orthorhombic CuScSnS3 (Cmc2_1, #36) by r²SCAN+rVV10 -> cell volume V (24 atoms) 477.8 Å³